SrFeTi(PO₄)₃ (R3c) was studied in PBEsol+DMFT at 600 K, paramagnetic, where its largest equal-time local moment along one axis in DMFT equals 4.74 μB, its maximum persistent local moment μ_loc (one Cartesian component, paramagnetic DMFT) equals 4.70 μB and its paramagnetic DFT+DMFT gap equals 2.0 eV.